r²SCAN+rVV10 run on C₂₀H₁₀F₂N₂O₂ (P1̄), self-trapped hole polaron finished: polaron stabilization energy = 0.28 eV, level energy relative to the VBM (E − E_VBM) = 0.62 eV, lattice deformation energy = 0.34 eV
DFT (r2SCAN) run on delafossite ScCuO₂ (R3̄m), self-trapped hole polaron (remark: no self-trapped carrier was found) finished: polaron stabilization energy = 0.00 eV
r²SCAN+rVV10 run on ZnCdSe₂ (I4̄2d), self-trapped hole polaron (remark: no self-trapped carrier was found) finished: polaron stabilization energy = 0.00 eV
DFT (r2SCAN) run on Sr₃BN₃ (P4/mmm), electron trapped by its own lattice distortion (remark: no self-trapped carrier was found) finished: polaron stabilization energy = 0.00 eV